Simulation summary

Calculations on lead metastannate (PbSnO<sub>3</sub>) [C2/m, monoclinic] with N12 yield a unit cell volume of 299.0 Å³ and a number of formula units Z of 4. With PBE, we obtain for ordered Ga<sub>0.75</sub>Al<sub>0.25</sub>Sb [R3m, rhombohedral] a volume of the unit cell (hexagonal axes) of 733.5 Å³ and a number of atoms in the cell of 24. With PBE, we obtain for In<sub>7</sub>GaP<sub>4</sub>As<sub>4</sub> [Pmm2, orthorhombic] a cell volume V of 435.7 Å³, a number of formula units Z of 1 and a volume per atom of 27.23 Å³. Calculations on Ti<sub>4</sub>IrRh [P4/mmm, tetragonal] with PBEsol yield a unit cell volume of 89.24 Å³ and a number of atoms in the cell of 6.